When BPO4 (I-4) is measured, the density is 2.804 g/cm³ (tetragonal, X-ray density, grown by chemical transport).
Task: estimate the r2SCAN+rVV10 result for cristobalite-type BPO4 (I-4).
Answer: density 2.85 g/cc, formation energy ΔE$_{cp}$ relative to the most competing phases -182 meV/atom and cohesive energy E$_c$ 6.06 eV per atom

Q: What does r2SCAN give for O$_5$Sb$_2$Zn (Pbca)?
A: The density is 6.33 g/cc, the formation energy ΔE$_{cp}$ relative to the most competing phases is 58 meV/atom and the cohesive energy E$_c$ is 4.09 eV per atom.

Q: What does r2SCAN+rVV10 give for As$_4$CsGe$_2$Ru$_7$Ta$_4$ (I$\bar{4}$m2)?
A: The density is 9.93 g/cc, the formation energy ΔE$_{cp}$ relative to the most competing phases is 116 meV/atom, the cohesive energy E$_c$ is 6.00 eV per atom and the density of states at the Fermi energy is 0.51 per eV per atom.

Task: estimate the r2SCAN result for Au$_4$La$_2$Pt$_3$ (Fmmm) (remark: elastically unstable).
Answer: density 15.2 g/cc

Task: estimate the HSE06+D3 result for C$_8$H$_4$As$_2$ (P2$_1$/c).
Answer: density 1.879 g/cc, mean distance to the closest neighbouring atom 1.257 Å, unit-cell edge length a 4.419 Å, length of lattice vector b 8.210 Å, c lattice constant 12.54 Å and β (conventional cell) 103.7 deg

Q: What does r2SCAN+U give for BFe$_3$K$_4$O$_8$ (Cc)?
A: The density is 3.40 g/cc and the formation energy ΔE$_{cp}$ relative to the most competing phases is 97 meV/atom.

Q: What does r2SCAN+rVV10 give for NiSe$_4$ (I4/mmm)?
A: The density is 5.20 g/cc, the formation energy ΔE$_{cp}$ relative to the most competing phases is 338 meV/atom, the cohesive energy E$_c$ is 3.01 eV per atom and the density of states at the Fermi energy is 0.55 per eV per atom.

Task: estimate the r2SCAN+rVV10 result for GeTeSe glass (atomic ratio Ge:Te:Se = 33:39:28) (remark: a learned potential made the glass).
Answer: density 4.99 g/cc